First-principles data

* Pr₂Fe₂O₃S₂ (I4/mmm, no. 139): PBEsol+DMFT at 600 K with no U on the anions, paramagnetic, at long wavelengths long-wavelength index of refraction from dynamical mean-field theory 2.52